First-principles data

Calculations on Fm-3m Cu(100) on Fm-3m ErAs(100) with r²SCAN+rVV10 yield an interface separation energy of 1.96 J/m^2, a minimum interfacial distance of 2.52 angstrom and a Φ(Cu) − Φ(ErAs) of 0.529 eV. With r²SCAN+rVV10, we obtain for Pnma K2SO4(010) on F-43m InP(110) an interface separation energy of 0.529 J/m^2, a minimum interfacial distance of 2.27 angstrom and a potential step due to the interface dipole of -1.27 eV. Calculations on Cr (110)/rock salt-structured HfC (001) with r²SCAN+rVV10 yield a work of interfacial separation per unit area of 3.07 J/m^2, a work of adhesion Wad (at most 2γ_metal) of 3.07 J/m^2, a wetting angle θ of 91 degrees and a vertical distance across the interface of 1.74 angstrom. Calculations on orthorhombic BaB2Se6 (001) covered by rhombohedral Sr2NBr (10-14) with r²SCAN+rVV10 yield an interface separation energy of 0.45 J/m^2, a minimum interfacial distance of 1.96 angstrom and a potential step due to the interface dipole of -1.16 eV. Calculations on cubic AlSb (110) covered by cubic Ag (111) with r²SCAN+rVV10 (remark: this method failed a lab check: work of separation) yield an interface separation energy of 1.20 J/m^2. With r²SCAN+rVV10, we obtain for rhombohedral PtTe (0001) covered by hexagonal Nb3Se4 (10-10) an interface separation energy of 1.02 J/m^2, a minimum interfacial distance of 2.87 angstrom and a Φ(Nb3Se4) − Φ(PtTe) of -1.18 eV. With r²SCAN+rVV10, we obtain for cubic SiGe (110) covered by tetragonal LaOF (001), lattice match 2 an interface separation energy of 1.01 J/m^2, a minimum interfacial distance of 1.72 angstrom and a potential step due to the interface dipole of -0.509 eV. Calculations on tetragonal SrHCl (001) covered by hexagonal NiSb (10-11) with r²SCAN+rVV10 (remark: this method failed a lab check: work of separation) yield an interface separation energy of 0.51 J/m^2. With r²SCAN+rVV10, we obtain for R-3 BaSnF6(10-10) on I4/mcm Ba3SiO5(001) an interface separation energy of 0.76 J/m^2, a minimum interfacial distance of 2.35 angstrom and a potential step due to the interface dipole of 2.21 eV. With r²SCAN+rVV10, we obtain for Fm-3m YH2(111) on P-3m1 PtS2(0001) (remark: this method failed a lab check: work of separation) an interface separation energy of 1.87 J/m^2. With r²SCAN+rVV10, we obtain for orthorhombic Nb3B4 (001) covered by rhombohedral NiS (11-20) an interface separation energy of 3.37 J/m^2, a minimum interfacial distance of 2.22 angstrom and a Φ(NiS) − Φ(Nb3B4) of 1.64 eV. With r²SCAN+rVV10, we obtain for Fm-3m CaTe(100) on P-3m1 MgCl2(0001) an interface separation energy of 0.18 J/m^2, a minimum interfacial distance of 3.89 angstrom and a potential step due to the interface dipole of 0.19 eV.